DFT results

We ran HSE06+D3 on La<sub>2</sub>Bi<sub>3</sub>Te<sub>3</sub>I<sub>9</sub> (space group #8) and found that its volume of the unit cell (34 atoms) is 1322 Å³ and its volume per atom is 38.88 Å³.